Simulation summary

r2SCAN+rVV10 and r2SCAN gives Mo2Se3S (P3m1) (remark: signs depend on the cell's orientation) an e15 component of the piezoelectric stress tensor of 0.03 C/m², an e22 component of the piezoelectric stress tensor of 0.00 C/m², an e31 component of the piezoelectric stress tensor of 0.02 C/m² and an e33 component of the piezoelectric stress tensor of 0.14 C/m².

r²SCAN predicts that Sr₄Sn₄O₁₁ (No. 1) (remark: signs depend on the cell's orientation) has an e31 component of the piezoelectric stress tensor of 0.29 C/m², an e32 component of the piezoelectric stress tensor of -0.16 C/m², an e33 component of the piezoelectric stress tensor of 0.55 C/m², an e34 component of the piezoelectric stress tensor of 0.07 C/m², an e35 component of the piezoelectric stress tensor of 0.06 C/m² and an e36 component of the piezoelectric stress tensor of -0.68 C/m².

r²SCAN gives AgAlSeS (I212121) (remark: signs depend on the cell's orientation) an e14 component of the piezoelectric stress tensor of -0.28 C/m², an e25 component of the piezoelectric stress tensor of -0.41 C/m² and an e36 component of the piezoelectric stress tensor of -0.13 C/m².

r²SCAN gives SrMgSi2P4 (I-4) (remark: signs depend on the cell's orientation) an e14 component of the piezoelectric stress tensor of 0.30 C/m², an e15 component of the piezoelectric stress tensor of 0.05 C/m², an e31 component of the piezoelectric stress tensor of 0.24 C/m² and an e36 component of the piezoelectric stress tensor of 1.20 C/m².

r2SCAN and HSE06 gives gadolinium digermanate (No. 92) (remark: signs depend on the cell's orientation) an e14 component of the piezoelectric stress tensor of -0.07 C/m².

r²SCAN predicts that MgZn₃W₄O₁₆ (No. 3) (remark: signs depend on the cell's orientation) has an e14 component of the piezoelectric stress tensor of -0.07 C/m², an e16 component of the piezoelectric stress tensor of 0.13 C/m², an e21 component of the piezoelectric stress tensor of 0.02 C/m², an e22 component of the piezoelectric stress tensor of -0.17 C/m², an e23 component of the piezoelectric stress tensor of -0.15 C/m² and an e25 component of the piezoelectric stress tensor of -0.05 C/m².

r²SCAN gives ZnSnAsP (No. 24) (remark: signs depend on the cell's orientation) an e14 component of the piezoelectric stress tensor of -0.07 C/m², an e25 component of the piezoelectric stress tensor of -0.07 C/m² and an e36 component of the piezoelectric stress tensor of -0.05 C/m².

r2SCAN+rVV10 and r2SCAN gives defect chalcopyrite zinc indium selenide (remark: signs depend on the cell's orientation) an e14 component of the piezoelectric stress tensor of -0.19 C/m², an e15 component of the piezoelectric stress tensor of 0.06 C/m², an e31 component of the piezoelectric stress tensor of 0.03 C/m² and an e36 component of the piezoelectric stress tensor of -0.25 C/m².

r2SCAN+rVV10 and r2SCAN predicts that InSnO₂F (No. 99) (remark: signs depend on the cell's orientation) has an e15 component of the piezoelectric stress tensor of 0.63 C/m², an e31 component of the piezoelectric stress tensor of 0.69 C/m² and an e33 component of the piezoelectric stress tensor of -0.52 C/m².

r²SCAN predicts that CuSi₂P₃ (No. 9) (remark: signs depend on the cell's orientation) has an e11 component of the piezoelectric stress tensor of 0.07 C/m², an e12 component of the piezoelectric stress tensor of -0.15 C/m², an e13 component of the piezoelectric stress tensor of 0.00 C/m², an e15 component of the piezoelectric stress tensor of 0.13 C/m², an e24 component of the piezoelectric stress tensor of 0.09 C/m² and an e26 component of the piezoelectric stress tensor of -0.12 C/m².

r²SCAN gives CaMg₂CrN₄ (No. 31) (remark: signs depend on the cell's orientation) an e15 component of the piezoelectric stress tensor of 0.09 C/m², an e24 component of the piezoelectric stress tensor of 0.53 C/m², an e31 component of the piezoelectric stress tensor of 0.79 C/m², an e32 component of the piezoelectric stress tensor of 0.27 C/m² and an e33 component of the piezoelectric stress tensor of -0.94 C/m².

r2SCAN+rVV10 and r2SCAN gives BaAu₂SiSe₃S (No. 1) (remark: signs depend on the cell's orientation) an e11 component of the piezoelectric stress tensor of -0.10 C/m², an e12 component of the piezoelectric stress tensor of 0.13 C/m², an e13 component of the piezoelectric stress tensor of -0.26 C/m², an e14 component of the piezoelectric stress tensor of 0.08 C/m², an e15 component of the piezoelectric stress tensor of 0.02 C/m² and an e16 component of the piezoelectric stress tensor of -0.08 C/m².